Formula	Symmetry	Functional	Result
ordered C2Ge1.5Si1.5	Imm2, no. 44	GFN1-xTB (tight binding)	unit cell volume (20 atoms) 292.2 Å³
RuC2	Immm, no. 71	r2SCAN	unit cell volume (6 atoms) 55.59 Å³
uranium oxide telluride	P4/nmm, no. 129	r2SCAN+rVV10	cell volume V (Z = 2) 121.4 Å³
Ti2MoGa2	C2/m	MS0	volume of the unit cell 155.3 Å³; number of formula units Z 2
Zn3MgS4	Pmm2, no. 25	LDA	volume of the conventional unit cell 158.3 Å³; number of formula units Z 1; volume per atom 19.79 Å³
ZrS2Br2	C2/m, no. 12	r2SCAN+D3(BJ)	unit cell volume 526.3 Å³; number of formula units Z 4
V2AuCuAg4Te8	I-4m2, no. 119	PET-OMat-S (machine-learned potential)	conventional cell volume 1034 Å³; number of formula units Z 2
Zr3CaN4	I4/mmm, no. 139	r2SCAN+rVV10	volume of the unit cell (16 atoms) 197.4 Å³; volume per atom 12.34 Å³
MgTl2GeS4	I-42m, no. 121	PBEsol	volume of the unit cell (Z = 2) 375.2 Å³; volume per atom 23.45 Å³
Al8Fe4Sc	I4/mmm, no. 139	r2SCAN	volume of the conventional unit cell (Z = 2) 368.4 Å³
GaZnAgS3	Cm, no. 8	HSE06	cell volume V (Z = 2) 254.1 Å³
TlFr2Br4	I4/mmm, no. 139	r2SCAN+rVV10	unit-cell volume 590.5 Å³; number of formula units Z 2